Simulation summary

* olivine-type Ca2GeO4, hole carriers: r2SCAN with spin–orbit coupling (remark: The holes are so heavy that they may hop rather than move in bands, which the calculation assumes) Seebeck coefficient at 900 K (doping 1e+18 per cm³) 829 μV/K, Seebeck coefficient at 900 K (doping 1e+19 per cm³) 631 μV/K, Seebeck coefficient at 900 K (doping 1e+20 per cm³) 433 μV/K, Seebeck coefficient at 900 K (doping 1e+21 per cm³) 236 μV/K
* F14Sr4Zn3 [P-62m], n-type carriers: HSE06 with spin–orbit coupling Seebeck coefficient at 900 K (doping 1e+18 per cm³) -562 μV/K, Seebeck coefficient at 900 K (doping 1e+19 per cm³) -364 μV/K, Seebeck coefficient at 900 K (doping 1e+20 per cm³) -178 μV/K
* B1 FRb, n-type carriers: r2SCAN with spin–orbit coupling Seebeck coefficient at 900 K (doping 1e+18 per cm³) -542 μV/K, Seebeck coefficient at 900 K (doping 1e+19 per cm³) -345 μV/K, Seebeck coefficient at 900 K (doping 1e+20 per cm³) -162 μV/K
* BiZnF5 [C2/c], electrons: HSE06 with spin–orbit coupling Seebeck coefficient at 900 K (doping 1e+18 per cm³) -717 μV/K, Seebeck coefficient at 900 K (doping 1e+19 per cm³) -518 μV/K, Seebeck coefficient at 900 K (doping 1e+20 per cm³) -321 μV/K, Seebeck coefficient at 900 K (doping 1e+21 per cm³) -132 μV/K
* AgGaMg2Se4 [I-42m], n-type carriers: HSE06 with spin–orbit coupling Seebeck coefficient at 900 K (doping 1e+18 per cm³) -418 μV/K, Seebeck coefficient at 900 K (doping 1e+19 per cm³) -227 μV/K, Seebeck coefficient at 900 K (doping 1e+20 per cm³) -82 μV/K
* GeSiO4 [I-4], electrons: r2SCAN with spin–orbit coupling Seebeck coefficient at 900 K (doping 1e+18 per cm³) -557 μV/K, Seebeck coefficient at 900 K (doping 1e+19 per cm³) -360 μV/K, Seebeck coefficient at 900 K (doping 1e+20 per cm³) -175 μV/K
* C16H14CdN6S4 [P-1], hole carriers: r2SCAN with spin–orbit coupling (remark: The holes are so heavy that they may hop rather than move in bands, which the calculation assumes) Seebeck coefficient at 900 K (doping 1e+18 per cm³) 811 μV/K, Seebeck coefficient at 900 K (doping 1e+19 per cm³) 612 μV/K, Seebeck coefficient at 900 K (doping 1e+20 per cm³) 414 μV/K, Seebeck coefficient at 900 K (doping 1e+21 per cm³) 214 μV/K
* As2Ba2Mg [Cmc21], n-type carriers: r2SCAN with spin–orbit coupling Seebeck coefficient at 900 K (doping 1e+18 per cm³) -579 μV/K, Seebeck coefficient at 900 K (doping 1e+19 per cm³) -385 μV/K, Seebeck coefficient at 900 K (doping 1e+20 per cm³) -205 μV/K, Seebeck coefficient at 900 K (doping 1e+21 per cm³) -93 μV/K
* CaIn2S4 [Cccm], n-type carriers: r2SCAN with spin–orbit coupling Seebeck coefficient at 900 K (doping 1e+18 per cm³) -694 μV/K, Seebeck coefficient at 900 K (doping 1e+19 per cm³) -495 μV/K, Seebeck coefficient at 900 K (doping 1e+20 per cm³) -299 μV/K, Seebeck coefficient at 900 K (doping 1e+21 per cm³) -112 μV/K
* Hg2O4S [P2/c], n-type carriers: HSE06 with spin–orbit coupling Seebeck coefficient at 900 K (doping 1e+18 per cm³) -533 μV/K, Seebeck coefficient at 900 K (doping 1e+19 per cm³) -336 μV/K, Seebeck coefficient at 900 K (doping 1e+20 per cm³) -155 μV/K
* IrBiP [P21/c], electrons: HSE06 with spin–orbit coupling Seebeck coefficient at 900 K (doping 1e+18 per cm³) 10 μV/K, Seebeck coefficient at 900 K (doping 1e+19 per cm³) -156 μV/K, Seebeck coefficient at 900 K (doping 1e+20 per cm³) -228 μV/K, Seebeck coefficient at 900 K (doping 1e+21 per cm³) -104 μV/K
* CuAu-ordered Ga0.5Al0.5As [P-4m2], hole carriers: HSE06 with spin–orbit coupling Seebeck coefficient at 900 K (doping 1e+18 per cm³) 649 μV/K, Seebeck coefficient at 900 K (doping 1e+19 per cm³) 451 μV/K, Seebeck coefficient at 900 K (doping 1e+20 per cm³) 263 μV/K, Seebeck coefficient at 900 K (doping 1e+21 per cm³) 116 μV/K
* BiCaO3 [P21/c], hole carriers: HSE06 with spin–orbit coupling Seebeck coefficient at 900 K (doping 1e+18 per cm³) 725 μV/K, Seebeck coefficient at 900 K (doping 1e+19 per cm³) 528 μV/K, Seebeck coefficient at 900 K (doping 1e+20 per cm³) 330 μV/K, Seebeck coefficient at 900 K (doping 1e+21 per cm³) 139 μV/K
* CsHS [I4/m], hole carriers: r2SCAN with spin–orbit coupling Seebeck coefficient at 900 K (doping 1e+18 per cm³) 830 μV/K, Seebeck coefficient at 900 K (doping 1e+19 per cm³) 632 μV/K, Seebeck coefficient at 900 K (doping 1e+20 per cm³) 435 μV/K, Seebeck coefficient at 900 K (doping 1e+21 per cm³) 246 μV/K
* CaSc2TiO6 [R3], holes: r2SCAN with spin–orbit coupling Seebeck coefficient at 900 K (doping 1e+18 per cm³) 868 μV/K, Seebeck coefficient at 900 K (doping 1e+19 per cm³) 670 μV/K, Seebeck coefficient at 900 K (doping 1e+20 per cm³) 472 μV/K, Seebeck coefficient at 900 K (doping 1e+21 per cm³) 275 μV/K
* B2 RhGa [Pm-3m], electrons: HSE06 with spin–orbit coupling Seebeck coefficient at 900 K (doping 1e+18 per cm³) -9 μV/K, Seebeck coefficient at 900 K (doping 1e+19 per cm³) -9 μV/K, Seebeck coefficient at 900 K (doping 1e+20 per cm³) -9 μV/K, Seebeck coefficient at 900 K (doping 1e+21 per cm³) -10 μV/K
* vacancy-ordered double perovskite Cs2I6Pd, hole carriers: r2SCAN with spin–orbit coupling (remark: The undoped crystal's own electrons and holes change the coefficient by 10 μV/K or more up to 10²⁰ per cm³ at 300 K, up to 10²⁰ at 600 K and up to 10²¹ at 900 K, and the second set's often at heavier doping and lower temperature too. Those values, of which some even have their sign reversed, hang on the gap, and on giving electrons and holes the same relaxation time. r2SCAN usually makes a gap too narrow. HSE06 gives these bands a gap of 0.40 eV) Seebeck coefficient at 900 K (doping 1e+18 per cm³) -56 μV/K, Seebeck coefficient at 900 K (doping 1e+19 per cm³) -53 μV/K, Seebeck coefficient at 900 K (doping 1e+20 per cm³) -19 μV/K, Seebeck coefficient at 900 K (doping 1e+21 per cm³) 142 μV/K
* ordered BaZr0.5Ti0.5S3 [R-3m], hole carriers: r2SCAN with spin–orbit coupling (remark: The undoped crystal's own electrons and holes change the coefficient by 10 μV/K or more up to 10¹⁸ per cm³ at 300 K, up to 10¹⁹ at 600 K and up to 10²⁰ at 900 K, and the second set's often at heavier doping and lower temperature too. Those values, of which some even have their sign reversed, hang on the gap, and on giving electrons and holes the same relaxation time. r2SCAN usually makes a gap too narrow. HSE06 gives these bands a gap of 0.64 eV) Seebeck coefficient at 900 K (doping 1e+18 per cm³) -52 μV/K, Seebeck coefficient at 900 K (doping 1e+20 per cm³) 230 μV/K, Seebeck coefficient at 900 K (doping 1e+21 per cm³) 153 μV/K
* LiCa2C3H [P4/mbm], n-type carriers: r2SCAN with spin–orbit coupling Seebeck coefficient at 900 K (doping 1e+18 per cm³) -708 μV/K, Seebeck coefficient at 900 K (doping 1e+19 per cm³) -510 μV/K, Seebeck coefficient at 900 K (doping 1e+20 per cm³) -314 μV/K, Seebeck coefficient at 900 K (doping 1e+21 per cm³) -135 μV/K
* Sr2CoTaO6 [Fm-3m], electrons: r2SCAN+U with spin–orbit coupling Seebeck coefficient at 900 K (doping 1e+18 per cm³) -774 μV/K, Seebeck coefficient at 900 K (doping 1e+19 per cm³) -576 μV/K, Seebeck coefficient at 900 K (doping 1e+20 per cm³) -378 μV/K, Seebeck coefficient at 900 K (doping 1e+21 per cm³) -185 μV/K
* ilmenite AgO3Sb [R-3], hole carriers: HSE06 with spin–orbit coupling Seebeck coefficient at 900 K (doping 1e+18 per cm³) 844 μV/K, Seebeck coefficient at 900 K (doping 1e+19 per cm³) 646 μV/K, Seebeck coefficient at 900 K (doping 1e+20 per cm³) 447 μV/K, Seebeck coefficient at 900 K (doping 1e+21 per cm³) 248 μV/K
* N2SiSr [P21/c], n-type carriers: HSE06 with spin–orbit coupling Seebeck coefficient at 900 K (doping 1e+18 per cm³) -589 μV/K, Seebeck coefficient at 900 K (doping 1e+19 per cm³) -394 μV/K, Seebeck coefficient at 900 K (doping 1e+20 per cm³) -222 μV/K, Seebeck coefficient at 900 K (doping 1e+21 per cm³) -116 μV/K
* O20SnTi9 [C2/m], n-type carriers: r2SCAN with spin–orbit coupling Seebeck coefficient at 900 K (doping 1e+18 per cm³) -825 μV/K, Seebeck coefficient at 900 K (doping 1e+19 per cm³) -627 μV/K, Seebeck coefficient at 900 K (doping 1e+20 per cm³) -429 μV/K, Seebeck coefficient at 900 K (doping 1e+21 per cm³) -231 μV/K
* Ba2BiO6Ta [C2/m], hole carriers: HSE06 with spin–orbit coupling Seebeck coefficient at 900 K (doping 1e+18 per cm³) 653 μV/K, Seebeck coefficient at 900 K (doping 1e+19 per cm³) 455 μV/K, Seebeck coefficient at 900 K (doping 1e+20 per cm³) 264 μV/K, Seebeck coefficient at 900 K (doping 1e+21 per cm³) 110 μV/K
* CsFO7P2Si [P21], n-type carriers: r2SCAN with spin–orbit coupling Seebeck coefficient at 900 K (doping 1e+18 per cm³) -553 μV/K, Seebeck coefficient at 900 K (doping 1e+19 per cm³) -356 μV/K, Seebeck coefficient at 900 K (doping 1e+20 per cm³) -170 μV/K
* C6CoN6Rb3 [P21/c], hole carriers: HSE06 with spin–orbit coupling (remark: The holes are so heavy that they may hop rather than move in bands, which the calculation assumes) Seebeck coefficient at 900 K (doping 1e+18 per cm³) 845 μV/K, Seebeck coefficient at 900 K (doping 1e+19 per cm³) 647 μV/K, Seebeck coefficient at 900 K (doping 1e+20 per cm³) 448 μV/K, Seebeck coefficient at 900 K (doping 1e+21 per cm³) 251 μV/K
* Cs2Te5 [Cmcm], hole carriers: r2SCAN with spin–orbit coupling (remark: The undoped crystal's own electrons and holes change the coefficient by 10 μV/K or more up to 10¹⁸ per cm³ at 600 K and up to 10¹⁹ at 900 K, and the second set's often at heavier doping and lower temperature too. Those values, of which some even have their sign reversed, hang on the gap, and on giving electrons and holes the same relaxation time. r2SCAN usually makes a gap too narrow. HSE06 gives these bands a gap of 0.83 eV) Seebeck coefficient at 900 K (doping 1e+18 per cm³) -134 μV/K, Seebeck coefficient at 900 K (doping 1e+19 per cm³) 191 μV/K, Seebeck coefficient at 900 K (doping 1e+20 per cm³) 232 μV/K, Seebeck coefficient at 900 K (doping 1e+21 per cm³) 105 μV/K
* anatase TiO2 [I41/amd], holes: r2SCAN with spin–orbit coupling Seebeck coefficient at 900 K (doping 1e+18 per cm³) 849 μV/K, Seebeck coefficient at 900 K (doping 1e+19 per cm³) 651 μV/K, Seebeck coefficient at 900 K (doping 1e+20 per cm³) 453 μV/K, Seebeck coefficient at 900 K (doping 1e+21 per cm³) 262 μV/K
* In3Se8Y3Zr [R-3m], hole carriers: HSE06 with spin–orbit coupling Seebeck coefficient at 900 K (doping 1e+18 per cm³) 210 μV/K, Seebeck coefficient at 900 K (doping 1e+19 per cm³) 252 μV/K, Seebeck coefficient at 900 K (doping 1e+20 per cm³) 109 μV/K
* Se2SnSr [Cm], hole carriers: HSE06 with spin–orbit coupling Seebeck coefficient at 900 K (doping 1e+18 per cm³) 324 μV/K, Seebeck coefficient at 900 K (doping 1e+19 per cm³) 293 μV/K, Seebeck coefficient at 900 K (doping 1e+20 per cm³) 156 μV/K
* Ba2Pb [Pnma], hole carriers: r2SCAN with spin–orbit coupling (remark: The undoped crystal's own electrons and holes change the coefficient by 10 μV/K or more up to 10¹⁸ per cm³ at 300 K, up to 10¹⁹ at 600 K and up to 10²⁰ at 900 K, and the second set's often at heavier doping and lower temperature too. Those values, of which some even have their sign reversed, hang on the gap, and on giving electrons and holes the same relaxation time. r2SCAN usually makes a gap too narrow) Seebeck coefficient at 900 K (doping 1e+18 per cm³) -90 μV/K, Seebeck coefficient at 900 K (doping 1e+19 per cm³) -61 μV/K, Seebeck coefficient at 900 K (doping 1e+20 per cm³) 144 μV/K, Seebeck coefficient at 900 K (doping 1e+21 per cm³) 103 μV/K
* CsAgCl3 [I4/mmm], electrons: HSE06 with spin–orbit coupling Seebeck coefficient at 900 K (doping 1e+18 per cm³) -11 μV/K, Seebeck coefficient at 900 K (doping 1e+19 per cm³) -11 μV/K, Seebeck coefficient at 900 K (doping 1e+20 per cm³) -12 μV/K, Seebeck coefficient at 900 K (doping 1e+21 per cm³) -13 μV/K